Computed values

HSE06 predicts that LaCuCl₄ (space group I4₁/a) has a calculated smallest direct gap of 4.09 eV.

GGA-PBEsol predicts that TiGeSb (space group P4/nmm) has a lowest principal resistivity ρ_min at room temperature (phonon scattering only) of 16.03 micro-ohm cm, a ratio of the resistivity along the least conductive direction to that along the most conductive of 3.78, a ρ_ph(77 K) from Ziman's resistivity formula of 2.65 micro-ohm cm, a temperature coefficient of resistivity (TCR) due to electron-phonon scattering at room temperature of 0.38 % per K, a Drude transport lifetime τ_tr at room temperature of 14.3 fs and a Drude plasma frequency ω_p from PBEsol of 4.01 eV.